At the r2SCAN with HSE06 band edges level, Li on Zn's site in ilmenite-type ZnSnO3 (R-3) (remark: further charges may be stable) shows a luminescence band width at 300 K for capture of an electron by the defect with charge 0 of 0.62 eV.